DFT results

Calculations on a Mg substitutional on Ga in InGa3O6 (space group P-1) (Wyckoff 2i, at 0.42 0.69 0.82 in direct coordinates) with r2SCAN with HSE06 band edges yield a 0–0 transition energy for electron capture starting from charge state 0 of 2.47 eV, a relaxation energy E_rel (electron capture, initial charge 0) of 1.04 eV, a mean phonon energy of the q → q − 1 electron-capture transition with q = 0 of 53 meV, a Huang–Rhys factor (lower bound) for electron capture in the 0 charge state of 19.5, a classical electron capture barrier ΔEb (initial charge 0) of 0.49 eV and a peak emission energy Eem for electron capture at charge 0 (if radiative) of 1.43 eV.

Calculations on zinc monoxide (-1.2% isotropic strain within the (10-10) plane) with r²SCAN yield a frequency of the lowest Γ-point optical mode (negative values denote imaginary frequencies) of 90.04 cm⁻¹.

With r2SCAN+rVV10, we obtain for Cs2CeHoSe4 (space group P-3m1) a total magnetization excluding the 4f moments of holmium of 1 μB per formula unit and a magnetization μ0M (Ho-4f moments not included) of 0.044 T.

With SevenNet-l3i5+D3(BJ) (machine-learned potential), we obtain for BaSrHf2O6 (space group P4/mmm) an E_f of -3.5 eV per atom.

Calculations on TiNb5C4 (space group C2/m) with r²SCAN yield an elongation of the Wulff polyhedron of 1.01, a flatness of the Wulff construction of 1.039, a Wulff area fraction of the main facet family of 46 %, a ⟨γ⟩_Wulff of 2.30 J/m2, an energy of formation of a 5 nm nanocrystal of -0.401 eV per atom and a sphericity of the Wulff shape of 0.87.

Calculations on KNaTl2Br4 (space group P2/m) with WC (remark: doubtful: it includes the strain energy of another functional's geometry) yield an E_f of -1.3 eV per atom.

Calculations on BaSrPt8B2 (space group P6/mmm) with r²SCAN yield a per-atom electron population of the occupied Ba(5p) states of 5.9, a Ba 5p-band center vs. EF (occupied states) of -12.94 eV, a per-atom electron population of the occupied Pt(5d) states of 9.0, a Pt 5d-band center vs. EF (occupied states) of -3.14 eV, a per-atom electron population of the occupied B(2p) states of 2.6 and a B 2p-band center vs. EF (occupied states) of -5.04 eV.

Calculations on MgCr4Se8 (space group F-43m) with r²SCAN yield a mean Bader effective charge QB of Mg of 1.64 e, a mean Bader effective charge QB of Cr of 1.25 e and a mean Bader effective charge QB of Se of -0.83 e.

With r2SCAN with HSE06 band edges, we obtain for interstitial N in ScAl7N8 (space group Cm) a charge-state transition level (0/-) referenced to the VBM of 3.02 eV, a charge-state transition level (0/-) under the CBM of 2.33 eV, a charge-state transition level (-/3-) referenced to the VBM of 4.75 eV and a charge-state transition level (-/3-) under the CBM of 0.60 eV.

With LDA, we obtain for a Br substitutional on Se in Cs4KCuO2Se (space group P4/mmm) (1 of 4 replaced) (remark: doubtful: the moment doesn't fit the electron count, so bands are partly filled on this k-mesh) a total magnetic moment per cell of 0.709 Bohr magnetons and a maximum site-projected spin moment of 0.053 Bohr magnetons.

With r²SCAN, we obtain for YbCmO4 (space group R-3m) an unscreened free-carrier plasma energy ħω_p of 1.87 eV, an unscreened plasma energy (minimum over polarisation directions) of 1.37 eV, a lowest plasmon frequency of 15.21 eV, a solar absorptance of an opaque sample of 68 %, a T_lum (film thickness 10 nm) of 60 % and a width of the hyperbolic region of 0.00 eV.

With HSE06+SOC, we obtain for Ta2NiS5 (space group Cmcm) a thermoelectric power of the undoped crystal at 300 K with density-of-states scattering of 577 uV/K, a thermoelectric power of the undoped crystal at 600 K with density-of-states scattering of 281 uV/K and a thermoelectric power of the undoped crystal at 900 K with density-of-states scattering of 162 uV/K.

Calculations on the ZrRh3/4H-SiC(0001) interface with r²SCAN yield an interface energy E_int of 0.86 J/m2.

Calculations on La5Pb3Sb (space group P63/mcm) with r²SCAN yield a real part ε1 of the complex permittivity for 633 nm light of 8.5 and an imaginary dielectric function ε2(633 nm) of 18.

With r²SCAN, we obtain for Sc6CS2 (space group P21/c) a cell volume per atom of 19 Å3/atom.

Calculations on Ba on Hf's site next to N on O's site in monoclinic HfO2 (space group P21/c) with r²SCAN yield a ΔE relative to the closest pair (lowest found, q = -3, d = 3.84 Å) of -0.52 eV, a ΔE relative to the closest pair (lowest found, q = -3, d = 4.02 Å) of -0.42 eV, a ΔE relative to the closest pair (lowest found, q = -3, d = 4.24 Å) of -0.44 eV, a ΔE relative to the closest pair (lowest found, q = -3, d = 4.36 Å) of -0.47 eV, a ΔE relative to the closest pair (lowest found, q = -3, d = 4.45 Å) of -0.38 eV and a ΔE relative to the closest pair (lowest found, q = -3, d = 4.49 Å) of -0.16 eV.

With r2SCAN+U shifted to the HSE06 gap, we obtain for BiNiPtO6 (space group P42nm) a no(589 nm) of 3.37 and a c-axis refractive index at 589 nm of 3.16.

With r2SCAN+rVV10 with HSE06 band edges, we obtain for a Se substitutional on As in RbGe3As3 (space group Pnma) (Wyckoff 4c, x = 0.12, y = 0.25, z = 0.42) a charge-state transition level (+/-) referenced to the VBM of 0.77 eV and a charge-state transition level (+/-) under the CBM of 0.45 eV.

Calculations on CaSc2MoO6 (space group P1) with r2SCAN+U yield a size of the Mo NMR quadrupolar coupling CQ of 5.86 MHz and a highest pure quadrupole resonance frequency of molybdenum of 1.71 MHz.

Calculations on the LaIr5/Si(110) interface with r²SCAN yield an interface energy E_int of -1.68 J/m2.

With r²SCAN, we obtain for Na2LaCeSn2 (space group P-6m2) a mean Bader effective charge QB of Na of 0.75 e, a mean Bader effective charge QB of La of 1.30 e, a mean Bader effective charge QB of Ce of 1.27 e and a mean Bader effective charge QB of Sn of -2.04 e.

Calculations on a neutral Ca vacancy in BaCaZnSe3 (space group Cmcm) (36-atom cell, from the pure elements) with SevenNet-l3i5+D3(BJ) (machine-learned potential) yield an E_f of 5.5 eV.

Calculations on bismuth pyrotitanate (space group P32) (gap: own, wavelength: 589, thickness: 500) with r2SCAN with independent particles and r2SCANh's gap, at 589 nm yield a refractive index at 589 nm (for photon energies below the direct gap) of 2.56 and a birefringence at 589 nm (if below the direct band gap) of 0.002.

Calculations on Sc6Ge2SbTe3 (space group C2/m) with r²SCAN yield a bulk modulus K of 70 GPa.